First-principles data

Zr₄Mo₃ (#191)
functional: r2SCAN
elastic shear modulus: 41.4 GPa
Young's modulus of elasticity: 114 GPa
ν: 0.37
D_calc: 7.90 g/cm^3
modulus of hydrostatic compression: 146 GPa
universal elastic anisotropy index: 0.37

Rh₂SnS₃ (#164)
functional: r2SCAN
occupation n_4d per Rh atom: 8.0
band center ε_4d − E_F of occupied Rh states: -2.58 eV
occupation n_5s per Sn atom: 1.6
band center ε_5s − E_F of occupied Sn states: -7.06 eV
occupation n_5p per Sn atom: 1.9
occupation n_3p per S atom: 4.4

Cd3MgSTe3 (P3m1)
functional: r2SCAN
frequency of the lowest Γ-point optical mode (negative values denote imaginary frequencies): 23.96 cm-1
κ_l,avg (300 K): 3.792 W/m·K
κ_L perpendicular to c at 300 K: 4.159 W/m·K
c-axis lattice thermal conductivity at 300 K: 3.057 W/m·K
average lattice thermal conductivity of the isotopically pure crystal at 300 K: 3.853 W/m·K

Cs₈(N₃)₇(OH) (#25)
functional: r2SCAN
D_calc: 3.27 g/cm^3
decomposition energy (negative if stable): 16 meV atom⁻¹
cohesive energy E_c: 3.88 eV atom⁻¹

Fm-3m Pd(100) on Fm-3m BaO(100)
functional: r2SCAN+rVV10 with HSE06 band edges
remark: this method failed a lab check: a barrier's change between two metals on one substrate
Schottky barrier to the conduction band: 1.26 eV
Schottky barrier to the valence band: 1.96 eV

C₁₆H₂₈CoN₂O₈ (#2)
functional: HSE06
theoretical E_g: 4.21 eV

TbIr₂B₂ (#70)
functional: r2SCAN
remark: metallic, and in good metals electrons carry most of the heat
ratio of bulk to shear moduli (K/G): 4.11
compressional wave velocity: 4.66 km/s
S-wave velocity V_S: 2.00 km/s
average sound velocity: 2.26 km/s
θ_Debye: 275 K
minimum lattice thermal conductivity: 0.81 W/m·K

strontium titanium oxide (#11), valence-band holes
functional: r2SCAN + spin-orbit coupling
absolute Seebeck coefficient S(T = 900 K) at doping level N = 1e+18 cm⁻³: 822 μV K⁻¹
absolute Seebeck coefficient S(T = 900 K) at doping level N = 1e+19 cm⁻³: 624 μV K⁻¹
absolute Seebeck coefficient S(T = 900 K) at doping level N = 1e+20 cm⁻³: 426 μV K⁻¹
absolute Seebeck coefficient S(T = 900 K) at doping level N = 1e+21 cm⁻³: 229 μV K⁻¹

Ta₃Al₂N (#213)
functional: r2SCAN
bare conduction-electron plasma energy E_p: 2.03 eV
lowest plasmon energy: 20.38 eV
fraction of incident sunlight absorbed by an opaque specimen: 43 %
visible transmittance T_vis at a film thickness of 10 nm: 21 %
average interband ε₂ between 800 and 2500 nm: 46

Li₂Cu₃(SeO₃)₂(SeO₄)₂ (#15), at 300 K
functional: r2SCAN
frequency below which phonons contribute 50% of κ_L in 100 nm grains: 44 cm-1
frequency below which phonons contribute 90% of κ_L in 100 nm grains: 150 cm-1

Rh7Pt3 (C2/m)
functional: r2SCAN
NN Rh–Pt separation: 2.70 Å
NN Rh–Rh separation: 2.70 Å

ZrIr₄Sn₆ (#121)
functional: r2SCAN
Re ε_r at 633 nm wavelength: 9.2
imaginary permittivity ε″ at 633 nm: 12

Sr₃O₂(SO₄) (#36)
functional: r2SCAN
remark: without LO-TO splitting
highest phonon wavenumber at q = 0 (without LO–TO splitting): 1117 cm-1

BaBi₂ (#12)
functional: PBEsol
remark: doubtful
electronic DOS in a window of about ±0.2 eV centered on the Fermi energy: 0.418 states/eV per atom

cubic FeRh(110) on a monoclinic SrBi₂O₄(100) substrate
functional: r2SCAN+rVV10
smallest cross-interface atomic separation: 2.07 Å
interface dipole barrier: 1.95 eV

Rb₂CeNd₂Se₆ (#12)
functional: r2SCAN+rVV10
remark: 4f levels left out
theoretical E_g: 1.18 eV

NiTi(PO4)2 (P21/m)
functional: r2SCAN+U
formation energy: -2.50 eV atom⁻¹

Cu₆TaVS₈ (#115), conduction-band electrons
functional: HSE06 + spin-orbit coupling
maximum power factor per unit relaxation time (PF/τ) for Seebeck magnitudes ≥ 100 μV/K at 300 K: 5.4 ×10¹⁰ W/(m K² s)

Na3ErV2O8 (P21/c)
functional: r2SCAN
centre of the most intense infrared absorption band: 758 cm-1
integrated molar absorption coefficient of the strongest IR band: 2043 km/mol
total integrated IR intensity: 9588 km/mol
highest polar LO phonon frequency: 969 cm-1

orthorhombic ruthenium sesquisilicide, conduction-band electrons
functional: HSE06 + spin-orbit coupling
maximum power factor per unit relaxation time (PF/τ) at 300 K: 8.7 ×10¹⁰ W/(m K² s)
maximum power factor per unit relaxation time (PF/τ) at 600 K: 20 ×10¹⁰ W/(m K² s)
maximum power factor per unit relaxation time (PF/τ) at 900 K: 28 ×10¹⁰ W/(m K² s)

Gd3Ag2Al7 (R-3m)
functional: r2SCAN
σ_abs/V for a small spherical nanoparticle in water at λ = 400–700 nm: 12 μm²/μm³
σ_abs/V for a small spherical nanoparticle in water at λ = 700–1350 nm: 4.3 μm²/μm³

MnNiPdAl (#119)
functional: r2SCAN
mean atoms-in-molecules (AIM) basin volume for Mn: 11.0 Å3
mean atoms-in-molecules (AIM) basin volume for Ni: 14.9 Å3
mean atoms-in-molecules (AIM) basin volume for Pd: 20.3 Å3
mean atoms-in-molecules (AIM) basin volume for Al: 7.2 Å3

KUBr₅ (#15)
functional: r2SCAN+U
mean atoms-in-molecules (AIM) basin volume for K: 23.3 Å3
mean atoms-in-molecules (AIM) basin volume for U: 20.4 Å3
mean atoms-in-molecules (AIM) basin volume for Br: 42.9 Å3

ScTi₂ZnC (#123)
functional: r2SCAN
occupation n_2p per C atom: 3.5
band center ε_2p − E_F of occupied C states: -3.27 eV